At the r2SCAN level, ZnGa$_{6}$Al intermetallic (No. 38) shows a unit-cell volume (Z = 2) of 281.0 Å³ and a volume per atom of 17.56 Å³.
According to r²SCAN+rVV10, the thallium mercury tin selenide Tl$_{2}$HgSnSe$_{4}$ (No. 121) has a unit-cell volume (16 atoms) of 446.7 Å³.
At the r2SCAN level, BaCaMg4P4 (Cmme) shows a unit-cell volume of 914.2 Å³ and a number of atoms in the cell of 40.
At the PET-MAD-S 1.6 (machine-learned potential) level, Ag$_{2}$Al$_{2}$S$_{3}$Te (No. 5) shows a unit-cell volume (16 atoms) of 373.4 Å³ and a volume per atom of 23.34 Å³.
At the optPBE-vdW level, C15 LaCo$_{2}$ (No. 227) (remark: doubtful) shows a unit-cell volume (24 atoms) of 392.7 Å³.
According to r²SCAN+rVV10, the sodium magnesium indium telluride NaMg$_{2}$InTe$_{4}$ (No. 31) has a unit-cell volume of 568.5 Å³ and a number of formula units Z of 2.
At the r²SCAN+rVV10 level, the nickel niobium oxide NiNb$_{2}$O$_{6}$ (No. 136) shows a unit-cell volume of 201.1 Å³ and a number of atoms in the cell of 18.
According to SevenNet-0 (machine-learned potential), Ga2Al2P3As (Cm) has a unit-cell volume (16 atoms) of 344.8 Å³.